Simulation summary

We ran r2SCAN on Nb3AuC2 (space group P63/mmc) and found that its colour CIELAB (L*) is 80, its colour CIELAB (a*) is 0.00, its colour CIELAB (b*) is 7 and its colour CIELAB (C*) is 7.
We ran r2SCAN on monoclinic Ti2Ta3 (space group #12) and found that its volume is 17.7 Å³/atom.
We ran r2SCAN shifted to the HSE06 gap+SOC on trigonal LiSrIrF6 (space group #149) and found that its onset of direct absorption at 1 per μm is 5.27 eV, its calculated onset above band gap is 0.85 eV, its onset of direct absorption at 10 per μm is 8.92 eV, its direct absorption at 589 nm is 0.00 per μm and its efficiency of an ideal solar cell 0.5 μm thick by direct absorption is 0.0 %.
We ran PBEsol on Ni2PdInSn2 (space group Imma) and found that its calculated band gap is 0.00 eV.
When rhombohedral Rb3Ac3NpS8 (space group #166) is calculated with r2SCAN+rVV10 shifted to the HSE06 gap, the onset of direct absorption at 1 per μm is 3.06 eV, the calculated onset above band gap is 0.35 eV, the onset of direct absorption at 10 per μm is 4.11 eV, the direct absorption at 589 nm is 0.00 per μm and the efficiency of an ideal solar cell 0.5 μm thick by direct absorption is 2.2 %.
We ran r2SCAN on monoclinic LaYSc2Se4 (space group #10) and found that its absorption of a small sphere in water (400 to 700 nm) is 40 μm²/μm³ and its absorption of a small sphere in water (700 to 1350 nm) is 11 μm²/μm³.
We ran r2SCAN on BaPtCuGa (space group R3m) and found that its colour CIELAB (L*) is 77, its colour CIELAB (a*) is 2, its colour CIELAB (b*) is 6 and its colour CIELAB (C*) is 7.
We ran r2SCAN on tetragonal LaHfIn6 (space group #123) and found that its interband ε2 (0.5 eV) is 108, its interband ε2 (0.75 eV) is 55, its interband ε2 (1 eV) is 30, its interband ε2 (1.25 eV) is 25, its interband ε2 (1.5 eV) is 33 and its interband ε2 (2 eV) is 26.